Simulation summary

formula & space group & method & remark & result \\
\hline
B33 NiHf & - & DFT (r2SCAN) & - & conventional cell volume 127.8 Å³; number of formula units Z 4 \\
PtGeO2 & P4mm & rev-vdW-DF2 & - & unit cell volume 55.78 Å³; number of atoms in the cell 4; volume per atom 13.94 Å³ \\
Be2C (beryllium carbide) & Fm-3m & r2SCAN-L & - & volume of the conventional unit cell (Z = 4) 80.76 Å³ \\
Ru2VTiSi4 & P4/mmm & PET-OMat-S (machine-learned potential) & - & volume of the unit cell (8 atoms) 106.0 Å³ \\
AuPd & R-3m & PET-MAD-S 1.6 (machine-learned potential) & - & unit cell volume (hexagonal axes) 97.80 Å³; number of formula units Z 3 \\
Ni2Pr4TbSb & I4/mcm & DFT (PBE) & - & conventional cell volume 860.5 Å³; number of formula units Z 4; volume per atom 26.89 Å³ \\
MoY2N4 & Pnma & hybrid DFT (HSE06) & - & conventional cell volume (28 atoms) 425.6 Å³ \\
anti-Ruddlesden–Popper Ca4As2O & I4/mmm & DFT (r2SCAN) & - & conventional cell volume 316.4 Å³; number of formula units Z 2; volume per atom 22.60 Å³ \\
GaWF6 & F-43m & WC & - & unit cell volume (32 atoms) 555.9 Å³ \\
AuAg3Al12 & Im-3m & DFT (PBE) & - & unit-cell volume (Z = 2) 539.1 Å³ \\
TiSiC2 & P63mc & DFT (PBEsol) & - & volume of the conventional unit cell (Z = 2) 92.45 Å³; volume per atom 11.56 Å³ \\
HgZnSnTe3 & Imm2 & PET-OMat-S (machine-learned potential) & - & unit cell volume (12 atoms) 447.0 Å³ \\
AlBAs2 & R3m & PET-MAD-S 1.6 (machine-learned potential) & - & volume of the conventional unit cell (hexagonal axes) 218.9 Å³; number of atoms in the cell 12 \\
Li5AuN2 & P6/mmm & DFT (r2SCAN) & - & unit-cell volume 90.80 Å³; number of formula units Z 1 \\
Al2GaSb3 & Imm2 & DFT (PBEsol) & - & unit cell volume 349.1 Å³; number of formula units Z 2 \\
L12 Pt3Ni & - & MACE-MPA-0 (machine-learned potential) & - & unit cell volume (Z = 1) 58.49 Å³ \\
CrSc3O6 & R-3 & r2SCAN+U & - & cell volume V (hexagonal axes) 681.6 Å³; number of atoms in the cell 60 \\
NbMoCN & P21/m & hybrid DFT (HSE06) & - & unit-cell volume 85.00 Å³; number of formula units Z 2 \\
C12H10Cl2HgN2O4 & P-1 & PET-OMat-S+D3(BJ) (machine-learned potential) & - & unit cell volume (31 atoms) 350.3 Å³; volume per atom 11.30 Å³ \\
ZrSi2Ge3 & P3m1 & DFT (r2SCAN) & - & unit cell volume 284.8 Å³; number of formula units Z 2 \\
HoAgO2 & R-3m & hybrid DFT (HSE06) & not the ground state & unit cell volume (hexagonal axes) 172.2 Å³; number of atoms in the cell 12; volume per atom 14.35 Å³ \\
AuPbTeF & P4/nmm & SevenNet-l3i5 (machine-learned potential) & - & cell volume (8 atoms) 183.7 Å³ \\
Pb2HgSnTe4 & R3m & DFT (r2SCAN) & doubtful: this method may have relaxed the cell to another structure than the given one & unit cell volume (hexagonal axes) 785.1 Å³; number of atoms in the cell 24 \\
Cd3NaSeI5 & Cm & hybrid DFT (HSE06) & - & unit cell volume 870.0 Å³; number of atoms in the cell 20 \\
Ag2NdSi2 & I4/mmm & DFT (r2SCAN) & - & volume of the conventional unit cell 191.0 Å³; number of formula units Z 2 \\
Al5P3Sb2 & Imm2 & DFT (r2SCAN) & - & unit-cell volume 474.2 Å³; number of formula units Z 2 \\
Ag (silver) & Im-3m & EAM (force field) & - & volume of the conventional unit cell 34.39 Å³; number of atoms in the cell 2 \\
W3Nb2Mo & P4/mmm & PET-MAD-S 1.6 (machine-learned potential) & - & cell volume 99.62 Å³; number of formula units Z 1; volume per atom 16.60 Å³ \\
CdMgAsCl & P3m1 & PET-OMat-S (machine-learned potential) & - & cell volume 117.2 Å³; number of formula units Z 1 \\
YSc3O6 & P3m1 & DFT (r2SCAN) & - & cell volume 116.4 Å³; number of formula units Z 1; volume per atom 11.64 Å³ \\
Ga5P3As2 & R3m & DFT (r2SCAN) & - & volume of the unit cell (hexagonal axes) 636.5 Å³; number of formula units Z 3 \\
ordered Mg0.2Zn0.8S & P21 & DFT (r2SCAN) & - & unit cell volume 391.2 Å³; number of atoms in the cell 20 \\